r2SCAN+rVV10 predicts that Fd-3m Si(111) on R-3m YOF(01-12), fit 2 has a shortest distance across of 1.69 Å. r2SCAN+rVV10 predicts that a Tm2(C2O4)3·6H2O(-121) slab (No. 2) (TmC2O6H5-terminated, with CO3H beneath) (remark: 4f levels left out) has a calculated gap at face of 0.00 eV. GLLB-SC gives Mg2SiO4 (No. 227) (-3% uniaxial strain along [111]) a calculated smallest direct gap of 8.809 eV. Measurements on unstrained Mg2SiO4 (forsterite, Pnma) find a band gap of 7.8 eV. r²SCAN predicts that the 237Np nuclear gamma resonance (NGR) spectrum of RbNpO2(NO3)3 (No. 167) has an isomer shift against NpAl2 (Np) of -41 mm/s. optB88-vdW predicts that GaNbO4 (No. 216) has a calculated band gap of 4.90 eV. r²SCAN predicts that Sc2Pt3 (Fdd2) has an interband ε2 (0.5 eV) of 57, an interband ε2 (0.75 eV) of 34, an interband ε2 (1 eV) of 39, an interband ε2 (1.25 eV) of 32, an interband ε2 (1.5 eV) of 31 and an interband ε2 (2 eV) of 25. r²SCAN predicts that Li3AlN2 (No. 206) has a strongest infrared line of 518 cm-1, a strongest infrared line's intensity of 983 km/mol, a total infrared intensity of 4148 km/mol and a highest polar longitudinal frequency of 860 cm-1. r2SCAN+rVV10 gives CsReBrCl3 (No. 40) a mean Bader charge (Cs) of 0.88 e, a mean Bader charge (Re) of 1.25 e, a mean Bader charge (Br) of -0.37 e and a mean Bader charge (Cl) of -0.58 e. r2SCAN+rVV10 predicts that β-W(111) with an Os(0001) overlayer has a work of separation of 6.00 J/m², a shortest distance across of 2.55 Å and a contact potential of 1.15 eV. r2SCAN+rVV10 predicts that P63/mmc CaIn2P2(0001) on P21/m TiS3(001) has a work of separation of 1.04 J/m², a shortest distance across of 2.48 Å and an interface dipole of -1.35 eV. r²SCAN predicts that CaCu2Si (No. 160) has a field gradient Vzz (Ca) of -2.55 ×10²¹ V/m², a field gradient's asymmetry (Ca) of 0.00, a quadrupole coupling size (Ca) of 2.51 MHz, a highest NQR line (Ca) of 0.539 MHz, a field gradient Vzz (Si) of 1.31 ×10²¹ V/m² and a field gradient's asymmetry (Si) of 0.00. r²SCAN gives PtNi5 (No. 187) (+1.5% biaxial strain in the (0001) plane, other dimensions held) (remark: doubtful: the run may have ended in a false, metastable or unconverged electronic or spin state) a lowest optical phonon at the zone centre (negative if imaginary) of -337.2 cm⁻¹.